SrCuInSe$_{3}$ (space group P2$_{1}$/m), evaluated at temperature T = 300 K by r2SCAN+rVV10 => lattice thermal conductivity κ$_{L}$ of an individual 100 nm crystallite along the a axis 0.83 W/(m·K), κ$_{L}$ ∥ b (within one 100 nm grain) 1.6 W/(m·K), c-axis lattice thermal conductivity of a single 100 nm grain 0.94 W/(m·K)
NbV2Mo (space group P4/mmm) by r2SCAN => EFG tensor eigenvalue V$_{zz}$ for Nb -2.26 ×10²¹ V/m², quadrupole asymmetry parameter for niobium 0.00, absolute value of the nuclear quadrupole coupling constant of niobium 17.5 MHz, highest-frequency Nb NQR line 2.91 MHz, EFG tensor eigenvalue V$_{zz}$ for V 0.49 ×10²¹ V/m², quadrupole asymmetry parameter for vanadium 0.00
K2GeBr4 (space group C2/m), +1% biaxial strain in the (001) plane by r2SCAN => energy relative to the unstrained structure 0.573 meV atom⁻¹, ⟨σ$_{∥}$⟩ (tension positive) 0.283 GPa
NbRuAl2 (space group P4/mmm) by HSE06 => minimum optical phonon frequency ω$_{min}$ at the Γ point (imaginary modes negative) 141.9 cm^-1
Nb$_{5}$N$_{6}$ (space group P6$_{3}$/mcm) by r2SCAN => elastic compliance sum S$_{11}$ + S$_{12}$ at 0 K 1.70 1/TPa, elastic compliance S$_{13}$ at 0 K -0.50 1/TPa, elastic compliance S$_{33}$ at 0 K 2.16 1/TPa
LaCoHf$_{2}$N$_{4}$ (space group Cmcm) by r2SCAN => bulk modulus 208 GPa
K$_{2}$O (space group R-3m) by LDA (remark: doubtful: it relaxed to a cell whose proportions differ from the given one's by over 8%) => CBM effective mass 0.45 m0
C8H12Br2Se (space group C2/c) by r2SCAN+rVV10 => mean Bader effective charge Q$_{B}$ of C -0.02 e, mean Bader effective charge Q$_{B}$ of H 0.04 e, mean Bader effective charge Q$_{B}$ of Se 0.15 e, mean Bader effective charge Q$_{B}$ of Br -0.23 e
LaYPd$_{4}$Sn$_{2}$ (space group P-6m2) by r2SCAN => wavelength of the dip in R(λ) 540 nm, reflectivity at the bottom of the spectral dip 28 %
K$_{2}$CuNbS$_{4}$ (space group Fddd) by r2SCAN+rVV10 => distance between the nearest niobium and sulfur atoms 2.29 Å, distance between the nearest copper and sulfur atoms 2.32 Å, distance between the nearest potassium and sulfur atoms 3.36 Å
Ge$_{7}$S$_{3}$Se$_{4}$ (space group Cm), neutral Se-on-S antisite (site 1 of 3), 42-atom supercell, referenced to the pure elements by BEEF-vdW (remark: doubtful: it includes the strain energy of another functional's geometry) => E$_{f}$ 0.28 eV
Ca2NbMoO6 (space group C2/m) by r2SCAN => mean Mo spin moment together with the spin it induces in its surroundings 2.87 Bohr magnetons
rubidium potassium yttrium bromide (Rb2KYBr6) (space group No. 14) by r2SCAN+rVV10 => EFG tensor eigenvalue V$_{zz}$ for Rb -1.72 ×10²¹ V/m², quadrupole asymmetry parameter for rubidium 0.49, absolute value of the nuclear quadrupole coupling constant of rubidium 5.55 MHz, highest-frequency Rb NQR line 2.88 MHz, EFG tensor eigenvalue V$_{zz}$ for K 0.56 ×10²¹ V/m², quadrupole asymmetry parameter for potassium 0.30
SrW$_{2}$Si$_{2}$C (space group P4/mmm) by r2SCAN => EFG tensor eigenvalue V$_{zz}$ for Sr -5.93 ×10²¹ V/m², quadrupole asymmetry parameter for strontium 0.00, absolute value of the nuclear quadrupole coupling constant of strontium 43.7 MHz, highest-frequency Sr NQR line 7.29 MHz, EFG tensor eigenvalue V$_{zz}$ for W 43.3 ×10²¹ V/m², quadrupole asymmetry parameter for tungsten 0.60
KFeGaF6 (space group C2/c) by r2SCAN+U => J$_{s}$ 0.34 T
Rb2Pb(SeO4)2 (space group R-3m), holes by HSE06 + spin-orbit coupling => S at carrier concentration 1e+18 cm⁻³ and T = 900 K 789 μV K⁻¹, S at carrier concentration 1e+19 cm⁻³ and T = 900 K 590 μV K⁻¹, S at carrier concentration 1e+20 cm⁻³ and T = 900 K 392 μV K⁻¹, S at carrier concentration 1e+21 cm⁻³ and T = 900 K 189 μV K⁻¹
Li$_{2}$V$_{3}$O$_{6}$ (space group P1) by r2SCAN+U shifted to the HSE06 gap => long-wavelength refractive index 2.35, ion-clamped dielectric constant 5.50, index of refraction n for 589 nm light 3.81, birefringence Δn at long wavelengths 0.745, 589 nm birefringence 3.413, direct optical absorption onset E$_{onset}$ at 1 μm⁻¹ 2.09 eV
CaCoSi$_{2}$ (space group P2$_{1}$/m) by r2SCAN => mean Bader effective charge Q$_{B}$ of Ca 1.34 e, mean Bader effective charge Q$_{B}$ of Co -0.73 e, mean Bader effective charge Q$_{B}$ of Si -0.31 e
ScZrTe$_{3}$ (space group C2/m) by r2SCAN+rVV10 => mean Bader effective charge Q$_{B}$ of Sc 1.62 e, mean Bader effective charge Q$_{B}$ of Zr 1.69 e, mean Bader effective charge Q$_{B}$ of Te -1.10 e
C8H24La2O20P4 (space group P-1) by HSE06 => calculated minimum direct energy gap 5.35 eV, calculated energy gap including spin-orbit interaction 5.34 eV
Ge-doped PtSi(110)/Si(111) interface (Ge on Si site), 1.3×10¹⁴ cm⁻² by r2SCAN (remark: an idealized interface; this method failed its lab check) => energy of segregation from the silicon interior to the interface -0.06 eV, E$_{seg}$ (relative to bulk PtSi) -0.50 eV, dopant energy difference (PtSi interior minus Si interior) 0.44 eV, dopant-induced shift of the electron Schottky barrier -0.01 eV
Nb2FeNiSn2 (space group I-42d) by r2SCAN => ratio of bulk to shear moduli (K/G) 2.00, longitudinal wave velocity 5.68 km/s, transverse wave speed c$_{T}$ 3.11 km/s, Debye velocity 3.46 km/s, T$_{Debye}$ 397 K, κ$_{ph}$,min 0.98 W/(m·K)
Co4SiGe (space group P4/mmm) by r2SCAN-L (remark: doubtful) => net magnetization 0.13 μB/atom
Ba$_{3}$Au$_{4}$Ga$_{4}$ (space group Immm) by r2SCAN => G-modulus 17 GPa, Young's modulus E 46 GPa
K$_{2}$BeSnSe$_{4}$ (space group I-4) by r2SCAN+rVV10 shifted to the HSE06 gap => long-wavelength refractive index 2.34, ion-clamped dielectric constant 5.48, index of refraction n for 589 nm light 2.54, birefringence Δn at long wavelengths 0.168, 589 nm birefringence 0.170, direct optical absorption onset E$_{onset}$ at 1 μm⁻¹ 2.72 eV
BaCaAu$_{2}$In$_{2}$ (space group P-3m1) by r2SCAN => Fermi-level DOS projected onto Ba 5d orbitals (per eV per Ba atom) 0.75, Fermi-level DOS projected onto Ca 3d orbitals (per eV per Ca atom) 0.59, Fermi-level DOS projected onto Au 5d orbitals (per eV per Au atom) 0.11, Fermi-level DOS projected onto In 5s orbitals (per eV per In atom) 0.029, Fermi-level DOS projected onto In 5p orbitals (per eV per In atom) 1.36
Ga$_{2}$Te$_{2}$Se (space group Cc) by r2SCAN+rVV10 => maximum phonon wavenumber 259 cm^-1, highest zone-center longitudinal optical phonon frequency 258 cm^-1, average phonon frequency 136 cm^-1, Debye temperature from the mean lattice vibrational frequency 261 K, widest gap in the phonon density of states 10 cm^-1, ZPE 25.3 meV atom⁻¹
VWSn (space group I4/mmm), (101) surface, 12.5 Å film by r2SCAN => nearest-neighbor distance averaged over all atoms 2.646 Å, film thickness measured between the outermost atomic centers 11.52 Å, shortest interatomic distance d$_{min}$ 2.513 Å
CuBiSF$_{2}$ (110) surface (space group Cmcm), 3.7-Å-thick slab by HSE06+BSE => electron–hole binding energy of the lowest direct excitonic state 1.672 eV, energy of the first bright exciton 2.206 eV
6H-SiC by optB88-vdW => CBM effective mass 0.53 m0 [measured: electron mass 0.61 m_e (6H)]
Ti$_{4}$VRu$_{3}$ (space group Pmmm) by r2SCAN => bulk modulus 196 GPa
Na$_{4}$RuH$_{6}$ (space group R-3c), evaluated at temperature T = 300 K by r2SCAN => κ$_{L}$ at 100 nm grain size 2.5 W/(m·K), isochoric volumetric heat capacity 1.99 MJ/(m³ K), heat-capacity-weighted anharmonic phonon linewidth as a percentage of frequency 3.2